Bi2MnRuO8 (Cmmm) by r2SCAN+U -> absolute local spin moment on Mn including SOC 3.57 Bohr magnetons, absolute local spin moment on Ru including SOC 1.10 Bohr magnetons
monoclinic Sr<sub>3</sub>Ga<sub>4</sub>Al<sub>2</sub> (#12) by DFT-r2SCAN -> N_4d(E<sub>F</sub>) of Sr in states/(eV·Sr atom) 0.36, N_4s(E<sub>F</sub>) of Ga in states/(eV·Ga atom) 0.024, N_4p(E<sub>F</sub>) of Ga in states/(eV·Ga atom) 0.38, N_3p(E<sub>F</sub>) of Al in states/(eV·Al atom) 0.19